We ran r²SCAN on BiCuPdSe3 in P212121 and found that its conventional cell volume (Z = 4) is 555.1 Å³. When orthorhombic Zn2SeTe in Pmn21 is calculated with Stillinger-Weber (force field), the cell volume V is 204.7 Å³ and the number of atoms in the cell is 8.